DFT results

At the r2SCAN level, La₂Pd₄Al₃ in Cmce, orthorhombic shows a d_NN(Pd–Al) of 2.59 angstrom and a d_NN(La–Pd) of 2.95 angstrom.
At the r2SCAN+rVV10 level, Y₂C(0001) on a BiOF(001) substrate, fit 2 (remark: this method failed a lab check: work of separation) shows a work of separation of 2.83 J m⁻².
According to r2SCAN, EuCu₂Ga₃ in P6/mmm, hexagonal has a Fermi-level DOS projected onto Eu 5d orbitals (per eV per Eu atom) of 0.38, a Fermi-level DOS projected onto Eu 4f orbitals (per eV per Eu atom) of 0.86, a Fermi-level DOS projected onto Cu 3d orbitals (per eV per Cu atom) of 0.078, a Fermi-level DOS projected onto Ga 4s orbitals (per eV per Ga atom) of 0.038 and a Fermi-level DOS projected onto Ga 4p orbitals (per eV per Ga atom) of 0.24.
At the r2SCAN level, Sr2Au3Ga4Si in P-4m2 shows a ρ of 8.49 g/cc.